DFT results

DFT-r2SCAN predicts that SnRhSr2O6 [#14] has an electrons per atom (filled shells, Rh 4d) of 7.0, a band centre from the valence band top (filled shells, Rh 4d) of -3.23 eV, an electrons per atom (filled shells, Sn 5s) of 0.6, a band centre from the valence band top (filled shells, Sn 5s) of -7.72 eV, an electrons per atom (filled shells, Sn 5p) of 0.9 and a band centre from the valence band top (filled shells, Sn 5p) of -4.99 eV.
DFT-r2SCAN predicts that the (131) surface plane of Y3C2 [#12] has a work function of 3.1 eV.
r2SCAN+rVV10 gives Bi2SnAs3 [#139] a resistivity times mean free path along worst axis of 15.6 ×10⁻¹⁶ Ω m².
DFT-PBEsol gives Mg2Zn3SSe4 [R3m] (+3% biaxial strain in the (10-10) plane, other dimensions held) a hole mass (harmonic mean over directions) of 0.333 m_e, an energy relative to the unstrained cell of 16.26 meV/atom and a mean in-plane stress, positive in tension of 3.641 GPa.
r2SCAN+rVV10 predicts that NiCs2P2S6 [#14] has an electron density of states mass of 15 m_e, an effective density of conduction states at 300 K of 1.5e+21 per cm³, a distance to the next conduction band of its spin of 0.00 eV, a hole mass of 3.9 m_e, a hole density of states mass of 4.4 m_e and an effective density of valence states at 300 K of 2.3e+20 per cm³.
r2SCAN+U predicts that VCaBaF6 [#163] has an electrons per atom (filled shells, Ba 5p) of 5.9, a band centre from the valence band top (filled shells, Ba 5p) of -13.25 eV, an electrons per atom (filled shells, V 3d) of 3.4, a band centre from the valence band top (filled shells, V 3d) of -0.76 eV, an electrons per atom (filled shells, F 2p) of 5.7 and a band centre from the valence band top (filled shells, F 2p) of -6.00 eV.
r2SCAN+U predicts that Ti3Hf2Ni2O12 [#7] has a lead of the best altermagnetic order over the best other of -0.6 meV per magnetic atom.
SevenNet-l3i5 (machine-learned potential) gives the (101) surface of ZrTiAg [P4/nmm] (9.7 Å film) a surface energy of 1.3 J/m2.
DFT-r2SCAN gives Mn2Os(CN)6 [P-31m] an electrons per atom (filled shells, N 2p) of 3.9 and a band centre from the valence band top (filled shells, N 2p) of -4.43 eV.
DFT-r2SCAN gives Ti4Sb2N [#55] a states at Fermi level with spin-orbit coupling of 0.63 per eV per atom.
rev-vdW-DF2 gives Tl2Ag2SeS [P4mm] (1 + 1 superlattice) (remark: doubtful: the gap is so narrow that the bands may be inverted) an electron effective mass of 0.15 m_e.
DFT-PBEsol predicts that Al2NiCo [#123] (remark: without LO-TO splitting) has a highest zone-center phonon of 387 cm-1.
DFT-HSE06 predicts that GaZn2PN4 [#82] has a lowest optical phonon at the zone centre (negative if imaginary) of 178.2 cm⁻¹.
DFT-r2SCAN predicts that RhWV6 [#65] has a colour CIELAB (L*) of 82, a colour CIELAB (a*) of 1, a colour CIELAB (b*) of 3 and a colour CIELAB (C*) of 3.
r2SCAN+rVV10 gives C13H16N2O4 [#4] a volume of 8 Å³/atom.
DFT-r2SCAN predicts that Li3Sr3Zn [Imm2] has a density of 2.38 g/cm³, an energy above competing phases of 37 meV/atom and a states at Fermi level of 0.71 per eV per atom.
DFT-PBEsol predicts that Al6N2P3Sb [Pm] has a formation energy of -0.5 eV/atom.
r2SCAN+rVV10 with HSE06 band edges gives Ag(001) in contact with ZnF2(110) an electron barrier of 0.979 eV.
DFT-r2SCAN gives Al3InP2Sb2 [#160] ((0001) in-plane biaxial strain of +1%) a volume of 27 Å³/atom.
PET-OMat-S (machine-learned potential) gives Pt2ZrO6 [#162] a lowest optical phonon at the zone centre (negative if imaginary) of 149.8 cm⁻¹, a mean lattice thermal conductivity at 300 K of 20.84 W/(m K), a lattice thermal conductivity across the c axis at 300 K of 24.02 W/(m K), a lattice thermal conductivity along the c axis at 300 K of 14.49 W/(m K) and a mean lattice thermal conductivity at 300 K with a single isotope of each element of 21.21 W/(m K).
DFT-HSE06 predicts that PuTl2Cs3O6 [#12] has a theoretical band gap of 3.0 eV.
DFT-r2SCAN predicts that C15 Rh2Ca has a mean Bader charge (Ca) of 1.34 e and a mean Bader charge (Rh) of -0.67 e.
r2SCAN+rVV10 predicts that SnBi3Ba3KO12 [#166] has a bulk modulus of 132 GPa.
r2SCAN with spin-orbit coupling, self-consistent gives Fe4CoB2P [I4/mcm] a self-consistent anisotropy constant K in r2SCAN of 0.27 MJ/m³ and a self-consistent anisotropy energy per magnetic atom in r2SCAN of 0.026 meV.
DFT-r2SCAN gives Rb2Li2BaF7 [I4/mmm] a magnetisation of 0.066 T and a spin polarisation at Fermi level of -100 %.
DFT-r2SCAN predicts that Ir3FeZr8 [#21] has a sizes of spin moments (with spin-orbit coupling, Fe) of 1.72 μB.
DFT-r2SCAN gives Sn2CoLi4S7 [#5] a theoretical band gap of 1.5 eV.
DFT-HSE06 predicts that NaAl(SO4)2 [C2/m] has a theoretical band gap of 7.8 eV.
r2SCAN+rVV10 gives GaAlTe3 [#11] (remark: doubtful) a hole mass (harmonic mean over directions) of 0.451 m_e.
r2SCAN-L gives Cu2PdTe6 [#162] ((0001) in-plane biaxial strain of +1.5%) a theoretical band gap of 0.0 eV.
r2SCAN+rVV10 with HSE06 band edges gives cubic Si(110) grown on cubic La2Hf2O7(110) a valence offset (film less substrate) of 3.26 eV and a conduction offset (film less substrate) of -1.53 eV. Experimentally, the interface of Si with La2Hf2O7 has a valence band offset of 2.4 eV (in size, film, internal photoemission) and a conduction band offset of 2.1 eV (in size, film, internal photoemission).
r2SCAN+U gives CoCO3 [Pnma] (at 600 K) a median free path (heat carriers) of 8.2 nm, a median speed (heat carriers) of 3.3 km/s and a median lifetime (heat carriers) of 2.0 ps.